| compound | case | functional | remark | highest stable charge [e] | lowest stable charge [e] |
|---|---|---|---|---|---|
| 4H-silicon carbide | B_Si-H_i associate | HSE06 | shallow levels aren't counted | 0 | -1 |